With DFT (r2SCAN), we obtain for a complex of Hf-site Si and Hf-site Ga in ordered Hf0.5Zr0.5O2 (Pc) (alloy with ordered site occupancy) (remark: the host may rearrange around Ga_Hf–Si_Hf(+2); the host may rearrange around Ga_Hf(+1)) a binding energy (positive if they attract) (Ga_Hf(+1) + Si_Hf(+1) → Ga_Hf–Si_Hf(+2)) of 0.63 eV. Calculations on mobile holes (h⁺) in tetragonal Hf2FePdSb2 (I-42d) with r2SCAN with spin–orbit coupling (remark: The undoped crystal's own electrons and holes change the coefficient by 10 μV/K or more up to 10¹⁹ per cm³ at 900 K, and the second set's often at heavier doping and lower temperature too. Those values hang on the gap, and on giving electrons and holes the same relaxation time. HSE06 gives these bands a gap of 1.20 eV) yield a highest power factor over relaxation time (300 K) of 26 ×10¹⁰ W/(m K² s), a highest power factor over relaxation time (600 K) of 56 ×10¹⁰ W/(m K² s) and a highest power factor over relaxation time (900 K) of 69 ×10¹⁰ W/(m K² s).